When CsTl3(SeO3)2 (#147) is calculated with r2SCAN, the E_hull is 40 meV/atom, the cohesive energy per atom is 3.46 eV/atom, the D_calc is 6.42 g cm⁻³ and the E_form (SOC) is -1.000 eV/atom.
When a neutral oxygen vacancy (VO) in inverse spinel zinc orthostannate (#74) (Wyck. 8h, x/a = 0, y/b = 0.02, z/c = 0.23, O-rich chemical potentials) is calculated with r2SCAN, the formation energy E_f is 4.19 eV.
We ran r2SCAN on Zr2VAuN (P4/mmm) and found that its compression modulus is 175 GPa.
When Au(100) on top of In2S3(001) is calculated with r²SCAN+rVV10 with HSE06 band edges (remark: this method failed a lab check: a barrier's change between two metals on one substrate), the φBn is 0.151 eV and the φBp is 1.78 eV.
We ran HSE06+SOC on electrons in Be(OH)2 (P212121) and found that its Seebeck coefficient at 900 K and a carrier concentration of 1e+18 cm⁻³ is -557 uV/K, its Seebeck coefficient at 900 K and a carrier concentration of 1e+19 cm⁻³ is -360 uV/K and its Seebeck coefficient at 900 K and a carrier concentration of 1e+20 cm⁻³ is -174 uV/K.
We ran r2SCAN on Ba3Hf2O7 (#139) and found that its C11 is 277 GPa, its C12 is 68.9 GPa, its C13 is 73.1 GPa, its C33 is 231 GPa, its C44 is 56.5 GPa and its C66 is 80.2 GPa.
When rhombohedral bismuth ferrite (#161) (+1.8% [1-100]/[11-20] shear strain) is calculated with r2SCAN (remark: doubtful), the directionally averaged hole effective mass (harmonic mean) is 1.685 m0.
When a mercury-for-indium substitution (HgIn) in LaZnIn (#186) (on 1 of 8 sublattice sites) is calculated with r2SCAN, the density of electronic states g(E) within roughly 0.4 eV on either side of the Fermi level is 0.484 states/eV per atom.